Calculated properties

Mn2PtAl in I4/mmm | r2SCAN | cell volume V (8 atoms) 117.8 Å³
hcp Y | LDA | unit cell volume (2 atoms) 59.90 Å³
TaNi3 in Fmmm | PBEsol | cell volume (16 atoms) 190.4 Å³
ReVS4 in P-3m1 | PBE+D3(BJ) | unit cell volume 196.9 Å³ | number of atoms in the cell 12
Fe6CoPd5 in P4/mmm | PBEsol | unit-cell volume (Z = 1) 154.0 Å³
H3PO4 in P2_1/c | PBE | unit cell volume 367.0 Å³ | number of atoms in the cell 32
SrCa2SnO in P4/mmm | PBEsol | cell volume 117.3 Å³ | number of atoms in the cell 5
Ca2VN3 in C2/c | PBEsol | unit cell volume (48 atoms) 657.3 Å³ | volume per atom 13.69 Å³
Sn2GeSi in P21/m | r2SCAN | unit cell volume (8 atoms) 223.1 Å³ | volume per atom 27.88 Å³
KLiSe in P4/nmm | PET-OMat-S (machine-learned potential) | volume of the conventional unit cell (Z = 2) 149.7 Å³
TiRhCuSi2 in I-4m2 | PET-OMat-S (machine-learned potential) | unit cell volume 142.2 Å³ | number of atoms in the cell 10 | volume per atom 14.22 Å³
Ag2HgSnSeS3 in Cm | PBEsol | volume of the conventional unit cell 395.1 Å³ | number of formula units Z 2
Ca2GaPb in Amm2 | PET-OMAD-S (machine-learned potential) | unit-cell volume (Z = 2) 225.6 Å³
InAl2As2Sb in Pm | PBEsol+D3 | conventional cell volume (12 atoms) 310.8 Å³
NaMnB2O5 in P-1 | r²SCAN+U | unit cell volume (Z = 2) 188.3 Å³
V4Co4Si3Ge in P-43m | PBEsol | cell volume 156.0 Å³ | number of atoms in the cell 12 | volume per atom 13.00 Å³
Ca3Mg2Al in P4/mmm | HSE06 | unit-cell volume (6 atoms) 177.2 Å³
MgZrO3 in R3c | r²SCAN+rVV10 | conventional cell volume (hexagonal axes) 341.1 Å³ | number of atoms in the cell 30 | volume per atom 11.37 Å³
WSnTe4 in P3m1 | rVV10 | unit-cell volume 181.8 Å³ | number of atoms in the cell 6 | volume per atom 30.30 Å³
CsMnPt2 in I-42d | PBE | conventional cell volume (Z = 4) 449.1 Å³
BaSrCoNiO5 in Pmmm | PBE+U | unit cell volume (9 atoms) 117.4 Å³
Nb3N5 in Pnma | r2SCAN | unit-cell volume (32 atoms) 318.7 Å³
rock-salt HgS in Fm-3m | PET-OMAD-S (machine-learned potential) | cell volume (Z = 4) 161.6 Å³
AgBSi in P6_3/mmc | MACE-MPA-0 (machine-learned potential) (remark: doubtful: it relaxed to a cell whose proportions differ from the given one's by over 8%) | unit cell volume 85.26 Å³ | number of atoms in the cell 6 | volume per atom 14.21 Å³
NaCl-type RbH | PBEsol | conventional cell volume (Z = 4) 208.1 Å³
Ba4Zn4SiGePb2 in Imm2 | HISS | cell volume V 724.5 Å³ | number of formula units Z 2
Zr4SnS7Se3 in P3m1 | rev-vdW-DF2 | volume of the conventional unit cell (Z = 1) 351.2 Å³
Nb4C2SiGe in P-6m2 | PET-OMAD-S (machine-learned potential) | unit-cell volume 111.1 Å³ | number of formula units Z 1
MgO in F-43m | PBEsol+D3 | cell volume 96.16 Å³ | number of atoms in the cell 8 | volume per atom 12.02 Å³
NdSBr in P21/c | r²SCAN+rVV10 | volume of the unit cell 336.4 Å³ | number of atoms in the cell 12
Pt3Al in I4/mcm | LAK | unit cell volume (Z = 4) 245.0 Å³ | volume per atom 15.31 Å³
ScHOSe in P2_1/m | r2SCAN | unit cell volume 114.8 Å³ | number of atoms in the cell 8 | volume per atom 14.35 Å³